RPA+ on HSE06's orbitals gives indium hopping between interstitial positions in AlAs (aluminium arsenide) (triply positive) a migration energy barrier for 3D percolation of 1.53 eV.
PBEsol gives Ga2Al3P5 [R3m] (at 2 GPa) a lowest Γ-point phonon frequency excluding acoustic modes (imaginary reported as negative) of 62.87 cm⁻¹, a relative permittivity ε$_{r}$ (electronic contribution, averaged over directions) of 9.114, a n$_{∞}$ (orientational average) of 3.019 and an extraordinary minus ordinary refractive index of -0.019.
rev-vdW-DF2 gives neutral $\mathrm{V_{S}}$ (next to 3 Sn) in S4 Se4 Sn3 W1 [R3m] (48-atom host supercell) a density of states within about 0.4 eV of the Fermi energy of 0.305 states/eV per atom.
r²SCAN+rVV10 predicts that rhombohedral Ti$_{5}$Al$_{2}$C$_{3}$(0001) grown on tetragonal tin dioxide (110) (remark: this method failed a lab check: work of separation) has an ideal work of separation (W$_{sep}$) of 4.50 J/m^2.
HSE06 gives $\mathrm{Ti_{Zr}}$ in non-crystalline Zr$_{2}$Al$_{2}$O$_{7}$ (remark: this method missed its lab check; a learned potential made the glass) a σ of the vertical level E − E$_{V}$ over sites, q = 0 → -1 of 0.36 eV and a σ of the vertical level E − E$_{V}$ over sites, q = -1 → 0 of 0.34 eV.
r2SCAN predicts that Mg2 O4 Pt1 [P1] has a D$_{calc}$ of 6.59 g cm⁻³, a decomposition energy (negative if stable) of 34 meV/atom and an E$_{coh}$ per atom of 4.89 eV per atom.
mBEEF predicts that neutral $\mathrm{Zn_{i}}$ in Ge3 Sr1 Zn4 [P4/mmm] (32-atom host supercell, chemical potentials taken from the elemental phases) (remark: doubtful: it includes the strain energy of another functional's geometry) has a formation enthalpy of 1.28 eV.
r2SCAN gives Ca1 Hf2 Lu1 N4 [R-3m] a D$_{calc}$ of 10.33 g cm⁻³, a decomposition energy (negative if stable) of -14 meV/atom, an E$_{coh}$ per atom of 6.72 eV per atom and a D(E$_{F}$) of 0.15 per eV per atom.
r2SCAN predicts that Eu(SCN)$_{2}$ (europium(II) thiocyanate) [C2/c] has a rigidity modulus of 17.4 GPa, a Young modulus of 43.6 GPa, a Poisson's ratio σ of 0.25, a D$_{calc}$ of 3.45 g cm⁻³, an inverse volume compressibility of 27.0 GPa and a universal anisotropy factor A$_{U}$ of 0.92.
r²SCAN+rVV10 gives C16H2Br2F10N4 [P-1] an E(VB) − E(VB−1) of 0.08 eV.
r2SCAN predicts that Cr1 Ni2 Pd6 [Fmmm] has a local magnetic moment on Cr of 3.05 μ_B and a local magnetic moment on Ni of -0.96 μ_B.
r2SCAN predicts that O9 P2 Sn4 [P2$_{1}$/c] has a nearest-neighbour bond length d(P–O) of 1.51 Å and a nearest-neighbour bond length d(Sn–O) of 2.12 Å.
HSE06+SOC gives ordered Cd$_{0.5}$Zn$_{0.5}$Te [P3m1] a relaxation-time-normalized electrical conductivity of the undoped crystal at 900 K of 0.00060 ×10¹⁸ per Ω m s.
r2SCAN predicts that Ag1 F11 Pd1 Zr2 [C2/m] has a Θ$_{CW}$ of -15 K.
r²SCAN+rVV10 predicts that Cu3 Te3 Tl1 [R-3] has a plasma frequency of 2.76 eV, a √⟨v_F²⟩ of 3.45 ×10⁵ m/s, a ρ$_{0λ}$ product of 24.6 ×10⁻¹⁶ Ω m², a minimum plasma frequency of 1.79 eV, a Drude plasma energy (maximum over directions) of 3.13 eV and a resistivity–mean free path product along the best axis of 20.0 ×10⁻¹⁶ Ω m².
BLYP predicts that WB4 [P63/mmc] has a C33 of 904 GPa, a C44 of 114 GPa and a C66 of 202 GPa.